[measured] TlSc3B (antiperovskite, Pm-3m, Z = 1): volume of the conventional unit cell = 92.35 Å³, or 18.47 Å³ per atom